1. rhombohedral K4CdP2 [R-3m, No. 166]: r2SCAN+rVV10 net magnetic moment μ 0.00 μB/atom
2. hexagonal BaAg2 [P6/mmm, No. 191]: DFT (r2SCAN) density 6.55 g/cm3, cohesive energy per atom 2.88 eV/atom, DOS at the Fermi level 0.35 per eV per atom
3. hexagonal NbOs3 [P6_3/mmc, No. 194]: DFT (r2SCAN) net magnetic moment μ 0.00 μB/atom
4. matlockite-type BaFCl [P4/nmm]: DFT (PBE) reciprocal of the direction-averaged inverse hole effective mass 1.658 m_e
5. BaCaHf2O6 [I-42m]: DFT (r2SCAN) density 7.63 g/cm3, energy above the convex hull of competing phases 52 meV atom⁻¹, cohesive energy per atom 6.99 eV/atom
6. orthorhombic PbZrSi2O8 [Pmma, No. 51]: r2SCAN+rVV10 E_f -2.71 eV/atom
7. hexagonal AcMnGe [P6_3/mmc, No. 194]: DFT (r2SCAN) density 7.55 g/cm3, energy above the convex hull of competing phases 63 meV atom⁻¹, cohesive energy per atom 4.09 eV/atom, DOS at the Fermi level 0.63 per eV per atom
8. monoclinic MoO2F2 [Cc, No. 9]: DFT (r2SCAN) energy above the convex hull of competing phases 25 meV atom⁻¹